| Formula | Space group | Theory | Result |
|---|---|---|---|
| Na2CaCeBr8 | P2/m | r²SCAN+rVV10 | nearest neighbours (Ca–Br) 2.77 Å; nearest neighbours (Ce–Br) 2.77 Å; nearest neighbours (Na–Br) 2.81 Å |
| K4P4O12·2H2O | P-1, triclinic | r2SCAN meta-GGA | nearest neighbours (H–O) 0.98 Å; nearest neighbours (P–O) 1.48 Å; nearest neighbours (K–O) 2.67 Å |